Calculated properties

| compound | space group | case | method | HSE06+SOC band gap of the bands used [eV] |
|---|---|---|---|---|
| Zn2SnGeAs4 | I-4 | - | r2SCAN's bands fitted to HSE06's (with spin-orbit coupling) | 0.82 |
| Zr3N4 (zirconium(IV) nitride) | Pnma | - | r2SCAN's bands fitted to HSE06's (with spin-orbit coupling) | 2.00 |
| Mg4TeSe2S | P-4m2 | - | r2SCAN's bands fitted to HSE06's (with spin-orbit coupling) | 2.76 |
| Sr3SnI2 | C2/c | - | r2SCAN's bands fitted to HSE06's (with spin-orbit coupling) | 0.67 |
| CaAg2GeTe4 | I-42m | temperature: 900, bands: hse06, carriers: holes, doping: 19 | r2SCAN's bands fitted to HSE06's (with spin-orbit coupling) | 1.26 |
| chalcopyrite BeGeAs2 | - | - | r2SCAN's bands fitted to HSE06's (with spin-orbit coupling) | 1.19 |
| Ag2ZnIn2S5 | Cm | - | r2SCAN's bands fitted to HSE06's (with spin-orbit coupling) | 1.25 |
| cadmium tin phosphide chalcopyrite | - | - | r2SCAN's bands fitted to HSE06's (with spin-orbit coupling) | 1.24 |
| CdZnGe2P4 | I-4 | - | r2SCAN's bands fitted to HSE06's (with spin-orbit coupling) | 1.85 |
| BiCuSe2 | Pnma | temperature: 600, bands: hse06, carriers: electrons, doping: 19 | r2SCAN's bands fitted to HSE06's (with spin-orbit coupling) | 0.84 |